{"compound": "Li2CaTiO4", "space_group": "I-42m", "method": "r2SCAN, static, by perturbation theory", "powder-averaged static SHG coefficient [pm/V]": 4.04, "largest static nonlinear optical coefficient d for parallel polarisations [pm/V]": 5.52}
{"compound": "CsTlO", "space_group": "P3m1", "method": "r2SCAN, static, by perturbation theory", "powder-averaged static SHG coefficient [pm/V]": 8.33, "largest static nonlinear optical coefficient d for parallel polarisations [pm/V]": 12.45}
{"compound": "Li2CdSiS4", "space_group": "Pmn21", "method": "r2SCAN, static, by perturbation theory", "powder-averaged static SHG coefficient [pm/V]": 3.69, "largest static nonlinear optical coefficient d for parallel polarisations [pm/V]": 6.98}
{"compound": "Li3VO4", "space_group": "Pmn21", "method": "r2SCAN, static, by perturbation theory", "powder-averaged static SHG coefficient [pm/V]": 1.51, "largest static nonlinear optical coefficient d for parallel polarisations [pm/V]": 2.16}
{"compound": "RbNbMoO6", "space_group": "R3m", "method": "r2SCAN, static, by perturbation theory", "powder-averaged static SHG coefficient [pm/V]": 26.14, "largest static nonlinear optical coefficient d for parallel polarisations [pm/V]": 34.88}
{"compound": "WTeO5", "space_group": "P21", "method": "r2SCAN, static, by perturbation theory", "powder-averaged static SHG coefficient [pm/V]": 5.42, "largest static nonlinear optical coefficient d for parallel polarisations [pm/V]": 8.90}
{"compound": "BiTeF", "space_group": "P3m1", "method": "r2SCAN, static, by perturbation theory", "powder-averaged static SHG coefficient [pm/V]": 94.98, "largest static nonlinear optical coefficient d for parallel polarisations [pm/V]": 166.16}
{"compound": "Bi2Ti3As2O12", "space_group": "R3", "method": "r2SCAN, static, by perturbation theory", "powder-averaged static SHG coefficient [pm/V]": 12.33, "largest static nonlinear optical coefficient d for parallel polarisations [pm/V]": 17.92}